First-principles data

## TaTiN in #129
r2SCAN results
cell volume: 75.90 Å³
number of formula units Z: 2
volume per atom: 12.65 Å³

## CdAgAsO4 in Cmcm
MACE-MPA-0 (machine-learned potential) results
volume of the conventional unit cell: 398.5 Å³
number of formula units Z: 4

## indium sesquioxide in #194
BLYP results
cell volume: 147.3 Å³
number of atoms in the cell: 10

## Mg2Au2SbAs in #6
r2SCAN results
cell volume V: 513.1 Å³
number of atoms in the cell: 24

## Mg5SeS4 in #166
HSE06+D3 results
volume of the conventional unit cell (hexagonal axes): 517.5 Å³
number of formula units Z: 3

## Sn2GeSi in #115
BLYP results
unit cell volume: 125.2 Å³
number of atoms in the cell: 4

## Ba2LaRuO6 in #148
MACE-MPA-0 (machine-learned potential) results
remark: not the ground state
unit cell volume (hexagonal axes, 30 atoms): 483.6 Å³
volume per atom: 16.12 Å³

## Sc4Pd3AuAg4 in #44
HSEsol results
volume of the conventional unit cell: 417.8 Å³
number of atoms in the cell: 24

## perovskite terbium manganite
r2SCAN results
unit cell volume (Z = 4): 227.2 Å³

## Ba2CuNiN2 in #11
r2SCAN results
cell volume: 247.3 Å³
number of atoms in the cell: 12

## Ba2VTeO6 in #166
PBE+U results
conventional cell volume (hexagonal axes, Z = 6): 897.6 Å³

## Ti4RhCo in #123
PBEsol results
volume of the unit cell: 85.87 Å³
number of formula units Z: 1

## Y2GeCl2 in #164
HSE06+D3 results
unit-cell volume (5 atoms): 134.3 Å³

## LuScV2O8 in #119
HSE06 results
unit cell volume (24 atoms): 293.8 Å³
volume per atom: 12.24 Å³

## CmSbSe in #129
r²SCAN+rVV10 results
unit cell volume (6 atoms): 155.7 Å³
volume per atom: 25.95 Å³

## cobalt distannide in #140
PET-OMat-S (machine-learned potential) results
conventional cell volume: 223.1 Å³
number of formula units Z: 4
volume per atom: 18.59 Å³

## IrPt3Ge4 in #11
r2SCAN results
unit cell volume (Z = 2): 258.1 Å³

## CsTl2LuF6 in #146
r2SCAN results
unit cell volume (hexagonal axes): 629.7 Å³
number of formula units Z: 3

## In3B2As5 in #160
LDA results
cell volume (hexagonal axes): 648.8 Å³
number of formula units Z: 3

## Cu3Ir4 in #139
PBEsol results
unit cell volume: 183.1 Å³
number of formula units Z: 2
volume per atom: 13.08 Å³

## Cu3In2 in P-3m1
MACE-MPA-0 (machine-learned potential) results
volume of the conventional unit cell: 86.59 Å³
number of formula units Z: 1

## BaTeCl6 in C2
WC results
remark: doubtful
cell volume V: 448.7 Å³
number of formula units Z: 2
volume per atom: 28.05 Å³

## Cd2ZnS3 in #119
PBEsol results
unit-cell volume: 273.8 Å³
number of atoms in the cell: 12
volume per atom: 22.82 Å³

## half-Heusler niobium iron antimonide
OFR2 results
cell volume (Z = 4): 206.2 Å³
volume per atom: 17.18 Å³

## CsZnAs in #187
MACE-MPA-0 (machine-learned potential) results
unit cell volume (Z = 1): 95.91 Å³
volume per atom: 31.97 Å³

## In2Ga2P3As in R3m
RPBE results
unit-cell volume (hexagonal axes): 612.8 Å³
number of formula units Z: 3

## BaSrB2S5 in #1
PBEsol results
cell volume V (9 atoms): 233.1 Å³
volume per atom: 25.90 Å³

## SrH2 in Fm-3m
AM05 results
cell volume: 199.8 Å³
number of atoms in the cell: 12

## Mn2CoAl in #216
r2SCAN results
unit cell volume: 198.9 Å³
number of atoms in the cell: 16

## AgAuTe in #14
r2SCAN results
cell volume V: 305.9 Å³
number of formula units Z: 4

## Sr6Co2RuO12 in #12
r²SCAN+U results
unit cell volume: 556.9 Å³
number of atoms in the cell: 42

## BaSc2Se4 in #227
r2SCAN results
volume of the conventional unit cell: 1710 Å³
number of atoms in the cell: 56
volume per atom: 30.54 Å³